HSEsol predicts that K₂Nb₃Cl₉ in C2/m, No. 12 has a cell volume V (Z = 4) of 1440 Å³.